Computed values

r2SCAN meta-GGA run on Mg₃Pd₂Al (Fd-3m) finished: Pd 4d PDOS at E_F (states/eV/Pd atom) = 0.19, Al 3p PDOS at E_F (states/eV/Al atom) = 0.66
r2SCAN meta-GGA run on CsRbRe2O8 (R-3m) finished: energy above the convex hull = 26 meV/atom, E_coh = 5.30 eV atom⁻¹, volumetric mass density = 4.93 g/cm³, energy of formation including the spin-orbit interaction = -2.016 eV atom⁻¹